Computed values

HSE06 predicts that orthorhombic Ni1 Ru3 (space group Imm2, #44) has a formation energy of 0.20 eV/atom.
Experiment gives Be2C (Fm-3m) a formation enthalpy of -117.2 kJ/mol (298 K). PBE+D3 predicts that Be2C (space group Fm-3m) has a formation energy of -0.26 eV/atom.